Ca2Cu4P5Pd2 (#139); r2SCAN; imaginary part of the interband dielectric function at 3 eV 12; imaginary part of the interband dielectric function at 5 eV 8.5
Pt3V2 (#63); HSE06; calculated E_gap 0.00 eV
ordered SnSe0.25S0.75 (#8); HSE06 (remark: doubtful: it includes the strain energy of another functional's geometry); ΔH_mix relative to SnS (P21/m) and SnSe (P21/m) 1.79 meV atom⁻¹
pseudowollastonite-type BaGeO3, Ge self-interstitial (Ge_i); HSE06 (remark: further charges may be stable); trap level Et − Ev (+4/+2) 1.45 eV; trap depth Ec − Et (+4/+2) 3.97 eV; trap level Et − Ev (+2/+1) 3.98 eV; trap depth Ec − Et (+2/+1) 1.44 eV; trap level Et − Ev (+1/0) 4.07 eV; trap depth Ec − Et (+1/0) 1.35 eV